r2SCAN+D4 run on Ta2Se (space group P4/nmm, no. 129) finished: magnetic moment per formula unit = 0.00 μB